DFT results

Compound & Symmetry & Case & Functional & Remark & Result \\
\hline
Bi(SeO$_3$)Cl & P2$_1$2$_1$2$_1$ & valence-band holes & r2SCAN with spin–orbit coupling & The holes are so heavy that they may hop rather than move in bands, which the calculation assumes & thermopower S with 1e+18 carriers/cm³ at room temperature 751 μV/K; thermopower S with 1e+19 carriers/cm³ at room temperature 553 μV/K; thermopower S with 1e+20 carriers/cm³ at room temperature 356 μV/K; thermopower S with 1e+21 carriers/cm³ at room temperature 167 μV/K \\
ordered In$_{0.5}$Ga$_{0.5}$As & I-42d & valence-band holes & HSE06 with spin–orbit coupling & - & thermopower S with 1e+18 carriers/cm³ at room temperature 436 μV/K; thermopower S with 1e+19 carriers/cm³ at room temperature 244 μV/K; thermopower S with 1e+20 carriers/cm³ at room temperature 95 μV/K; thermopower S with 1e+21 carriers/cm³ at room temperature 38 μV/K \\
Te$_3$SeO$_8$ & P-1 & n-type carriers & HSE06 with spin–orbit coupling & - & thermopower S with 1e+18 carriers/cm³ at room temperature -574 μV/K; thermopower S with 1e+19 carriers/cm³ at room temperature -376 μV/K; thermopower S with 1e+20 carriers/cm³ at room temperature -186 μV/K; thermopower S with 1e+21 carriers/cm³ at room temperature -70 μV/K \\
HfSnSi$_2$O$_7$ & C2 & valence-band holes & HSE06 with spin–orbit coupling & - & thermopower S with 1e+18 carriers/cm³ at room temperature 658 μV/K; thermopower S with 1e+19 carriers/cm³ at room temperature 461 μV/K; thermopower S with 1e+20 carriers/cm³ at room temperature 269 μV/K; thermopower S with 1e+21 carriers/cm³ at room temperature 109 μV/K \\
Sr4ZrN4 & P-1 & electrons & r2SCAN with spin–orbit coupling & - & thermopower S with 1e+18 carriers/cm³ at room temperature -378 μV/K; thermopower S with 1e+19 carriers/cm³ at room temperature -190 μV/K; thermopower S with 1e+20 carriers/cm³ at room temperature -58 μV/K \\
CsCl-type ScIr & - & n-type carriers & HSE06 with spin–orbit coupling & - & thermopower S with 1e+18 carriers/cm³ at room temperature 15 μV/K; thermopower S with 1e+19 carriers/cm³ at room temperature 15 μV/K; thermopower S with 1e+20 carriers/cm³ at room temperature 16 μV/K; thermopower S with 1e+21 carriers/cm³ at room temperature -19 μV/K \\
SrYAuSe$_3$ & P2$_1$/m & valence-band holes & HSE06 with spin–orbit coupling & - & thermopower S with 1e+18 carriers/cm³ at room temperature 501 μV/K; thermopower S with 1e+19 carriers/cm³ at room temperature 306 μV/K; thermopower S with 1e+20 carriers/cm³ at room temperature 133 μV/K; thermopower S with 1e+21 carriers/cm³ at room temperature 14 μV/K \\
HoB4 & P4/mbm & holes & r2SCAN with spin–orbit coupling & The undoped crystal's own electrons and holes change the coefficient by 10 μV/K or more up to 10²¹ per cm³ at 300 K, up to 10²¹ at 600 K and up to 10²¹ at 900 K, and the second set's often at heavier doping and lower temperature too. Those values hang on the overlap, and on giving electrons and holes the same relaxation time. r2SCAN can close a real gap & thermopower S with 1e+18 carriers/cm³ at room temperature 2 μV/K; thermopower S with 1e+19 carriers/cm³ at room temperature 2 μV/K; thermopower S with 1e+20 carriers/cm³ at room temperature 2 μV/K; thermopower S with 1e+21 carriers/cm³ at room temperature 2 μV/K \\
MgBeTe2 & Pmn21 & electrons & HSE06 with spin–orbit coupling & - & thermopower S with 1e+18 carriers/cm³ at room temperature -379 μV/K; thermopower S with 1e+19 carriers/cm³ at room temperature -193 μV/K; thermopower S with 1e+20 carriers/cm³ at room temperature -85 μV/K; thermopower S with 1e+21 carriers/cm³ at room temperature -28 μV/K \\
NbV3O10 & P-4m2 & electrons & HSE06 with spin–orbit coupling & - & thermopower S with 1e+18 carriers/cm³ at room temperature -648 μV/K; thermopower S with 1e+19 carriers/cm³ at room temperature -450 μV/K; thermopower S with 1e+20 carriers/cm³ at room temperature -252 μV/K; thermopower S with 1e+21 carriers/cm³ at room temperature -70 μV/K \\
ordered ZnSe$_{0.25}$S$_{0.75}$ & P-43m & valence-band holes & HSE06 with spin–orbit coupling & - & thermopower S with 1e+18 carriers/cm³ at room temperature 527 μV/K; thermopower S with 1e+19 carriers/cm³ at room temperature 332 μV/K; thermopower S with 1e+20 carriers/cm³ at room temperature 158 μV/K; thermopower S with 1e+21 carriers/cm³ at room temperature 63 μV/K \\
BiInS$_3$ & P2$_1$/m & valence-band holes & r2SCAN with spin–orbit coupling & The undoped crystal's own electrons and holes change the coefficient by 10 μV/K or more up to 10¹⁸ per cm³ at 900 K, and the second set's often at heavier doping and lower temperature too. Those values hang on the gap, and on giving electrons and holes the same relaxation time. r2SCAN usually makes a gap too narrow. HSE06 gives these bands a gap of 1.39 eV & thermopower S with 1e+18 carriers/cm³ at room temperature 661 μV/K; thermopower S with 1e+19 carriers/cm³ at room temperature 463 μV/K; thermopower S with 1e+20 carriers/cm³ at room temperature 266 μV/K; thermopower S with 1e+21 carriers/cm³ at room temperature 86 μV/K \\
CaP$_7$ & P2$_1$/c & valence-band holes & r2SCAN with spin–orbit coupling & The undoped crystal's own electrons and holes change the coefficient by 10 μV/K or more up to 10¹⁸ per cm³ at 900 K, and the second set's often at heavier doping and lower temperature too. Those values hang on the gap, and on giving electrons and holes the same relaxation time. r2SCAN usually makes a gap too narrow. HSE06 gives these bands a gap of 1.62 eV & thermopower S with 1e+18 carriers/cm³ at room temperature 577 μV/K; thermopower S with 1e+19 carriers/cm³ at room temperature 380 μV/K; thermopower S with 1e+20 carriers/cm³ at room temperature 193 μV/K; thermopower S with 1e+21 carriers/cm³ at room temperature 52 μV/K \\
Ba3Sr2CaTe6 & C2/m & electrons & HSE06 with spin–orbit coupling & - & thermopower S with 1e+18 carriers/cm³ at room temperature -481 μV/K; thermopower S with 1e+19 carriers/cm³ at room temperature -286 μV/K; thermopower S with 1e+20 carriers/cm³ at room temperature -115 μV/K; thermopower S with 1e+21 carriers/cm³ at room temperature -28 μV/K \\
BiTiNbO$_6$ & P1 & n-type carriers & r2SCAN with spin–orbit coupling & - & thermopower S with 1e+18 carriers/cm³ at room temperature -550 μV/K; thermopower S with 1e+19 carriers/cm³ at room temperature -355 μV/K; thermopower S with 1e+20 carriers/cm³ at room temperature -184 μV/K; thermopower S with 1e+21 carriers/cm³ at room temperature -78 μV/K \\
thallium lead triiodide & Cmcm & n-type carriers & HSE06 with spin–orbit coupling & - & thermopower S with 1e+18 carriers/cm³ at room temperature -355 μV/K; thermopower S with 1e+19 carriers/cm³ at room temperature -171 μV/K; thermopower S with 1e+20 carriers/cm³ at room temperature -52 μV/K \\